Simulation summary

MgTe (P42/mnm) | r2SCAN+rVV10 | mean phonon frequency (Mg) 224 cm-1 | mean phonon frequency (Te) 91 cm-1
cubic K₂ThTeO₆ (Fm-3m) | r2SCAN | mean phonon frequency (K) 134 cm-1 | mean phonon frequency (Th) 141 cm-1 | mean phonon frequency (Te) 268 cm-1 | mean phonon frequency (O) 394 cm-1
cubic Li₂RhIn (F-43m) | r2SCAN | mean phonon frequency (Li) 329 cm-1 | mean phonon frequency (Rh) 122 cm-1 | mean phonon frequency (In) 118 cm-1
tetragonal SrIrGe₃ (I4mm) | r2SCAN | mean phonon frequency (Sr) 118 cm-1 | mean phonon frequency (Ir) 126 cm-1 | mean phonon frequency (Ge) 153 cm-1
monoclinic NiCr₂S₄ (C2/m) | r2SCAN | mean phonon frequency (Ni) 153 cm-1 | mean phonon frequency (Cr) 228 cm-1 | mean phonon frequency (S) 274 cm-1
hexagonal Ba₂CuZn₂P₃ (P6₃/mmc) | r2SCAN | mean phonon frequency 160 cm-1 | Debye temperature of the mean phonon frequency 308 K | widest phonon gap 0 cm-1 | zero point energy 29.8 meV/atom | isochoric specific heat at 298 K 0.335 J/(g K)
monoclinic Zn₂As₂O₇ (zinc pyroarsenate) (C2/c) | r2SCAN | mean phonon frequency (Zn) 178 cm-1 | mean phonon frequency (As) 329 cm-1 | mean phonon frequency (O) 463 cm-1
CuFeAsO6 (C2/c) | r2SCAN+U | mean phonon frequency (Cu) 178 cm-1 | mean phonon frequency (Fe) 352 cm-1 | mean phonon frequency (As) 291 cm-1 | mean phonon frequency (O) 482 cm-1
CsUF6 (R-3) | r2SCAN+U | mean phonon frequency (Cs) 58 cm-1 | mean phonon frequency (U) 127 cm-1 | mean phonon frequency (F) 253 cm-1
GaAlS3 (Cc) | r2SCAN | mean phonon frequency (Ga) 179 cm-1 | mean phonon frequency (Al) 326 cm-1 | mean phonon frequency (S) 260 cm-1
orthorhombic ZnSiAsP (I2₁2₁2₁) | r2SCAN | mean phonon frequency (Zn) 154 cm-1 | mean phonon frequency (Si) 350 cm-1 | mean phonon frequency (As) 190 cm-1 | mean phonon frequency (P) 309 cm-1
orthorhombic CsBe₄(BO₃)₃ (Pnma) | r2SCAN | mean phonon frequency (Cs) 67 cm-1 | mean phonon frequency (Be) 685 cm-1 | mean phonon frequency (B) 927 cm-1 | mean phonon frequency (O) 553 cm-1
o-zirconium ruthenium phosphide | r2SCAN | mean phonon frequency (Zr) 170 cm-1 | mean phonon frequency (Ru) 169 cm-1 | mean phonon frequency (P) 314 cm-1
orthorhombic TiPtSi (Pnma) | r2SCAN | mean phonon frequency 232 cm-1 | Debye temperature of the mean phonon frequency 445 K | widest phonon gap 68 cm-1 | zero point energy 43.1 meV/atom | isochoric specific heat at 298 K 0.245 J/(g K)
FeTiF6 (P-1) | r2SCAN+U | mean phonon frequency (Fe) 212 cm-1 | mean phonon frequency (Ti) 364 cm-1 | mean phonon frequency (F) 288 cm-1
hexagonal Sc₈Te (P-62m) | r2SCAN | mean phonon frequency (Sc) 172 cm-1 | mean phonon frequency (Te) 111 cm-1
orthorhombic CuInSeS (I2₁2₁2₁) | r2SCAN | mean phonon frequency 162 cm-1 | Debye temperature of the mean phonon frequency 310 K | widest phonon gap 37 cm-1 | zero point energy 30.1 meV/atom | isochoric specific heat at 298 K 0.324 J/(g K)
orthorhombic Sr₂CoInO₅ (Cmc2₁) | r2SCAN+U | mean phonon frequency (Sr) 147 cm-1 | mean phonon frequency (Co) 222 cm-1 | mean phonon frequency (In) 167 cm-1 | mean phonon frequency (O) 378 cm-1
rhombohedral Tl₃Sc₃PaS₈ (R-3m) | r2SCAN+rVV10 | mean phonon frequency 172 cm-1 | Debye temperature of the mean phonon frequency 329 K | widest phonon gap 0 cm-1 | zero point energy 31.9 meV/atom | isochoric specific heat at 298 K 0.282 J/(g K)
monoclinic NiPt₂Se₆ (C2/m) | r2SCAN+rVV10 | mean phonon frequency 171 cm-1 | Debye temperature of the mean phonon frequency 328 K | widest phonon gap 31 cm-1 | zero point energy 31.8 meV/atom | isochoric specific heat at 298 K 0.228 J/(g K)
monoclinic CuV₂O₆ (copper metavanadate) (C2/c) | r2SCAN | mean phonon frequency (Cu) 193 cm-1 | mean phonon frequency (V) 401 cm-1 | mean phonon frequency (O) 428 cm-1
monoclinic SbBrO₂F₆ (P2/c) | r2SCAN+rVV10 | mean phonon frequency (Sb) 242 cm-1 | mean phonon frequency (Br) 220 cm-1 | mean phonon frequency (O) 399 cm-1 | mean phonon frequency (F) 308 cm-1
Lu2TiO5 (Pnma) | r2SCAN | mean phonon frequency (Lu) 130 cm-1 | mean phonon frequency (Ti) 376 cm-1 | mean phonon frequency (O) 437 cm-1
monoclinic Sr₃CoIrO₆ (C2/c) | r2SCAN+U | mean phonon frequency (Sr) 147 cm-1 | mean phonon frequency (Co) 167 cm-1 | mean phonon frequency (Ir) 190 cm-1 | mean phonon frequency (O) 391 cm-1
cubic MoSBr (F-43m) | r2SCAN | mean phonon frequency (Mo) 235 cm-1 | mean phonon frequency (S) 325 cm-1 | mean phonon frequency (Br) 134 cm-1
hexagonal K₆InTe₄Cl (P6₃mc) | r2SCAN+rVV10 | mean phonon frequency (K) 102 cm-1 | mean phonon frequency (In) 123 cm-1 | mean phonon frequency (Te) 79 cm-1 | mean phonon frequency (Cl) 123 cm-1
Ta2Te (P4/nmm) | r2SCAN+rVV10 | mean phonon frequency (Ta) 129 cm-1 | mean phonon frequency (Te) 119 cm-1
SrCa3Ti4O12 (Pm) | r2SCAN | mean phonon frequency (Sr) 151 cm-1 | mean phonon frequency (Ca) 190 cm-1 | mean phonon frequency (Ti) 299 cm-1 | mean phonon frequency (O) 405 cm-1
tetragonal V₄Zn₅ (I4/mmm) | r2SCAN | mean phonon frequency (V) 218 cm-1 | mean phonon frequency (Zn) 153 cm-1
cubic SrMgNiH₄ (P2₁3) | r2SCAN | mean phonon frequency (Sr) 104 cm-1 | mean phonon frequency (Mg) 252 cm-1 | mean phonon frequency (Ni) 185 cm-1 | mean phonon frequency (H) 957 cm-1
tetragonal EuBi₂O₄I (P4/mmm) | r2SCAN | mean phonon frequency (Eu) 135 cm-1 | mean phonon frequency (Bi) 108 cm-1 | mean phonon frequency (O) 370 cm-1 | mean phonon frequency (I) 71 cm-1
n = 3 Ruddlesden–Popper Sr₄Ti₃O₁₀ | r2SCAN | mean phonon frequency (Sr) 132 cm-1 | mean phonon frequency (Ti) 307 cm-1 | mean phonon frequency (O) 383 cm-1